Simulation summary

We ran DFT-r2SCAN on Al2AsS4 (P4/nnc) and found that its volume of the unit cell (28 atoms) is 626.9 Å³ and its volume per atom is 22.39 Å³.

When NaGeP (R3m) is calculated with DFT-r2SCAN, the unit cell volume (hexagonal axes) is 195.7 Å³, the number of formula units Z is 3 and the volume per atom is 21.74 Å³.

When CdO (Fm-3m) is calculated with SevenNet-l3i5 (machine-learned potential), the unit-cell volume (Z = 4) is 109.7 Å³.

When Ca8HgZnFe6Si16O48 (C2) is calculated with r²SCAN+U, the volume of the conventional unit cell is 1830 Å³ and the number of formula units Z is 2.

We ran PET-OMAD-S (machine-learned potential) on Pt3Cd3Al2 (Pmm2) and found that its cell volume is 130.2 Å³ and its number of atoms in the cell is 8.

When Cu3AgCd2Sn2Se8 (C2) is calculated with PET-OMat-S (machine-learned potential), the cell volume V (Z = 2) is 837.4 Å³.

When ScMgIn (P-62m) is calculated with DFT-r2SCAN, the cell volume V (9 atoms) is 205.4 Å³.

We ran DFT-r2SCAN on Zn3Ga2N4 (P6_3/mmc) and found that its unit cell volume is 208.4 Å³, its number of formula units Z is 2 and its volume per atom is 11.58 Å³.

We ran DFT-r2SCAN on cubic perovskite BaNbO3 (Pm-3m) and found that its conventional cell volume (Z = 1) is 68.90 Å³.

We ran DFT-r2SCAN on BaRhAs (P63/mmc) and found that its conventional cell volume is 152.2 Å³, its number of formula units Z is 2 and its volume per atom is 25.37 Å³.

When tetragonal SiS2 is calculated with DFT-r2SCAN, the cell volume (Z = 4) is 268.3 Å³ and the volume per atom is 22.36 Å³.

We ran MACE-MPA-0+D3(BJ) (machine-learned potential) on Ca4AlGa3O10 (C2) and found that its cell volume (36 atoms) is 430.9 Å³.

When TaNb3 (Fm-3m) is calculated with DFT-r2SCAN, the unit cell volume is 288.6 Å³ and the number of formula units Z is 4.

We ran DFT-r2SCAN on Ca6Pd3Cu (P21/m) and found that its unit-cell volume is 546.4 Å³ and its number of formula units Z is 2.

We ran BEEF-vdW on Cs2HgSe2 (Pbam) and found that its unit cell volume is 451.5 Å³ and its number of atoms in the cell is 10.

When Li2SrAs2 (P4/mmm) is calculated with r²SCAN+rVV10, the conventional cell volume (5 atoms) is 104.8 Å³ and the volume per atom is 20.96 Å³.

When RuCuAl4 (I422) is calculated with DFT-PBEsol, the unit cell volume (12 atoms) is 180.7 Å³.

We ran vdW-DF3-opt1 on Zr2PbGeS6Se2 (Cm) and found that its unit cell volume is 555.5 Å³, its number of atoms in the cell is 24 and its volume per atom is 23.15 Å³.

When MnCoNi10 (C2/m) is calculated with r²SCAN+rVV10, the cell volume V (Z = 2) is 255.4 Å³ and the volume per atom is 10.64 Å³.

We ran SevenNet-l3i5 (machine-learned potential) on CuGeO2 (Cmc2_1) and found that its volume of the conventional unit cell is 196.3 Å³, its number of formula units Z is 4 and its volume per atom is 12.27 Å³.

We ran optB88-vdW on Pt2Rh (I4/mmm) and found that its unit-cell volume (6 atoms) is 91.11 Å³.

We ran DFT-PBEsol on Ca2NbSnO6 (P4/mmm) and found that its unit cell volume (10 atoms) is 129.4 Å³ and its volume per atom is 12.94 Å³.

We ran DFT-PBEsol on CrN (Pnma) and found that its unit-cell volume is 62.98 Å³ and its number of atoms in the cell is 8.

When Ni2InSb (Pmn21) is calculated with DFT-PBEsol, the conventional cell volume is 128.3 Å³ and the number of formula units Z is 2.

When Ba2CrS4 (Cmcm) is calculated with DFT-r2SCAN, the unit cell volume is 840.3 Å³ and the number of atoms in the cell is 28.

When HfZr2N4 (Pnma) is calculated with DFT-r2SCAN, the unit cell volume is 339.4 Å³ and the number of formula units Z is 4.

We ran DFT-r2SCAN on ZrNbCoNiSi2 (Pmn2_1) and found that its cell volume V is 167.6 Å³ and its number of formula units Z is 2.

We ran DFT-PBEsol on PdVSe4 (P-3m1) and found that its cell volume V is 118.6 Å³, its number of atoms in the cell is 6 and its volume per atom is 19.76 Å³.

When CsBaInBr4 (Imma) is calculated with DFT-r2SCAN, the unit-cell volume is 1395 Å³ and the number of atoms in the cell is 28.

When RbY3F10 (Fm-3m) is calculated with DFT-r2SCAN, the cell volume V is 1557 Å³ and the number of formula units Z is 8.

When V2WSiGe5 (P1) is calculated with MACE-MPA-0 (machine-learned potential), the cell volume V (Z = 1) is 130.4 Å³.

When CdZn2SeTe2 (P2) is calculated with Stillinger-Weber (force field) (remark: doubtful: it relaxed to a cell whose proportions differ from the given one's by over 8%), the volume of the unit cell (6 atoms) is 158.9 Å³.